DFT results

Crystal & Space group & Theory & Minimum Tc–O interatomic distance [Å] & Minimum Pb–O interatomic distance [Å] & Minimum Pb–Cl interatomic distance [Å] \\
\hline
PbTcO4Cl & C2/m & r²SCAN+rVV10 & 1.70 & 2.52 & 2.72 \\